Cs$_{4}$CmO$_{5}$ (space group I4)
functional: DFT-r2SCAN
conventional cell volume: 487.4 Å³
number of atoms in the cell: 20

Sn2SiS2Se4 (space group P3m1)
functional: r2SCAN+D3(BJ)
unit cell volume: 211.8 Å³
number of atoms in the cell: 9
volume per atom: 23.53 Å³